Within HISS, TiZr<sub>3</sub>Pd<sub>2</sub> (P4mm) is found to have a unit-cell volume of 114.1 Å³ and a number of formula units Z of 1.
Within GFN1-xTB (tight binding), SiC (C2/c) is found to have a conventional cell volume (Z = 8) of 185.9 Å³ and a volume per atom of 11.62 Å³.
Within SevenNet-l3i5 (machine-learned potential), MgLa2TlN (P4/mmm) is found to have a unit cell volume of 119.6 Å³ and a number of atoms in the cell of 5.
Pu<sub>2</sub>Rh<sub>3</sub>Ga (R-3m) was studied in r2SCAN meta-GGA, where its conventional cell volume (hexagonal axes, Z = 3) equals 320.9 Å³.
Within GGA-PBEsol, BeZn (R-3m) is found to have a cell volume (hexagonal axes) of 196.4 Å³ and a number of atoms in the cell of 18.
ordered V<sub>6</sub>MoSi<sub>0.5</sub>Ge<sub>0.5</sub> (Fm-3) was studied in OFR2, where its cell volume equals 856.1 Å³ and its number of atoms in the cell equals 64.
Au2CuClBr2 (P3m1) was studied in DFT-LDA, where its unit-cell volume equals 115.9 Å³, its number of formula units Z equals 1 and its volume per atom equals 19.31 Å³.
Within r2SCAN+U, double perovskite LiLa<sub>2</sub>MoO<sub>6</sub> is found to have a unit cell volume (Z = 2) of 252.4 Å³.
Within GGA-PBE, CdZnS2 (I-42d) is found to have a cell volume V of 366.9 Å³ and a number of atoms in the cell of 16.
Within r2SCAN+rVV10, matlockite-type BiOI is found to have a cell volume V (Z = 2) of 147.2 Å³ and a volume per atom of 24.53 Å³.
Within PET-MAD-S 1.6 (machine-learned potential), SnGe<sub>2</sub> (P-3m1) is found to have a unit cell volume (Z = 2) of 163.1 Å³.
InGa<sub>2</sub>Se<sub>3</sub> (C2/m) was studied in optPBE-vdW, where its volume of the conventional unit cell equals 669.8 Å³ and its number of formula units Z equals 4.
Within r2SCAN meta-GGA, V7Rh (Im-3m) is found to have a cell volume V of 210.9 Å³ and a number of atoms in the cell of 16.
Within GGA-PBEsol, Al<sub>5</sub>BN<sub>6</sub> (R3) is found to have a unit-cell volume (hexagonal axes, 36 atoms) of 345.8 Å³ and a volume per atom of 9.606 Å³.
Within PET-OMat-S+D3(BJ) (machine-learned potential), orthorhombic CrVO4 (Cmcm) is found to have a conventional cell volume (Z = 4) of 286.4 Å³.
CaAg<sub>3</sub>Zn<sub>2</sub> (Cmmm) was studied in HSEsol+SOC, where its conventional cell volume (Z = 2) equals 227.4 Å³ and its volume per atom equals 18.95 Å³.